* Zn5PtZr (P4/mmm): r²SCAN colour CIELAB (L*) 76, colour CIELAB (a*) -3, colour CIELAB (b*) 4, colour CIELAB (C*) 5
* CuRb2CsO2 (I4/mmm): r2SCAN+rVV10 field gradient Vzz (O) 5.21 ×10²¹ V/m², field gradient's asymmetry (O) 0.00, quadrupole coupling size (O) 3.22 MHz, highest NQR line (O) 0.967 MHz
* TmNa2SbSe4 (P2/m): r2SCAN+rVV10 (remark: 4f levels left out) energy above hull 13 meV/atom, density 5.44 g/cm³, formation energy with spin-orbit coupling -1.350 eV/atom
* Ag2Bi2O2SeS (P4mm): r²SCAN formation energy -0.71 eV per atom